Computed values

monoclinic AlAuAg₂F₆ [C2/m, monoclinic] was studied in DFT-HSE06, where its computed band gap E_g equals 3.02 eV.
Within HISS+SOC, monoclinic In₅P₂As₂Sb [Cm, monoclinic] (+0.8% uniaxial strain along [100]) is found to have a computed band gap E_g of 0.75 eV.